Task: estimate the r2SCAN result for Ru4Sb12Y [Im-3].
Answer: energy above hull 38 meV/atom, cohesive energy 3.85 eV/atom, states at Fermi level 0.56 per eV per atom, unenhanced Sommerfeld coefficient 22.4 mJ/(mol K²), density 8.01 g/cm³ and formation energy with spin-orbit coupling -0.327 eV/atom

Q: What does a learned potential, harmonic, at constant volume, on a structure that the potential relaxed and DFT didn't give for MoSeTe [P63mc]?
A: The harmonic heat capacity at 298 K by a learned potential is 69.6 J/(mol K).

Task: estimate the r2SCAN+rVV10 result for Rb2MnSc2Te6 [C2/m].
Answer: energy above hull 63 meV/atom, cohesive energy 3.72 eV/atom, states at Fermi level 0.20 per eV per atom, unenhanced Sommerfeld coefficient 5.2 mJ/(mol K²), density 4.73 g/cm³ and formation energy with spin-orbit coupling -1.123 eV/atom

Q: What does PBEsol+DMFT give for B2 AlRh?
A: The electronic heat capacity coefficient γ is 1.184 mJ/(mol K²).

Task: estimate the r2SCAN+rVV10 result for Sb-Te glass (46 at.% Te, balance Sb) (remark: a learned potential made the glass).
Answer: vibrational entropy at 300 K 6.04 k_B per atom and zero-point energy 17.0 meV/atom

Q: What does r2SCAN give for Ho2SiO5 [P21/c]?
A: The vibrational entropy (50 K) is 11.2 J/(mol K), the vibrational entropy (100 K) is 40.8 J/(mol K), the vibrational entropy (200 K) is 101.6 J/(mol K), the vibrational entropy (298 K) is 153.6 J/(mol K), the vibrational entropy (600 K) is 268.0 J/(mol K) and the vibrational entropy (1000 K) is 363.2 J/(mol K).

Q: What does r2SCAN+rVV10 give for chalcopyrite-type Sb2SnZn?
A: The isochoric heat capacity (50 K) is 42.0 J/(mol K), the isochoric heat capacity (100 K) is 73.6 J/(mol K), the isochoric heat capacity (200 K) is 91.6 J/(mol K), the isochoric heat capacity (298 K) is 96.0 J/(mol K), the isochoric heat capacity (600 K) is 98.8 J/(mol K) and the isochoric heat capacity (1000 K) is 99.6 J/(mol K).

Task: estimate the r2SCAN result for CaGa2Rh3 [P6/mmm].
Answer: energy above hull 3 meV/atom, cohesive energy 4.71 eV/atom, states at Fermi level 0.50 per eV per atom, unenhanced Sommerfeld coefficient 7.14 mJ/(mol K²) and density 7.91 g/cm³

Q: What does PBEsol+DMFT give for L21 GaRu2Ti?
A: The electronic heat capacity coefficient γ is 9.236 mJ/(mol K²).

Task: estimate the PBEsol+DMFT result for Ir2RhAl3 [Cmmm].
Answer: electronic heat capacity coefficient γ 4.374 mJ/(mol K²)

Task: estimate the PBEsol+DMFT result for V3WZr2 [R-3m].
Answer: electronic heat capacity coefficient γ 29.838 mJ/(mol K²)

Q: What does r2SCAN give for Ba3Al4 [Immm]?
A: The energy above hull is 78 meV/atom, the cohesive energy is 3.14 eV/atom, the states at Fermi level is 0.74 per eV per atom, the unenhanced Sommerfeld coefficient is 12.25 mJ/(mol K²) and the density is 3.46 g/cm³.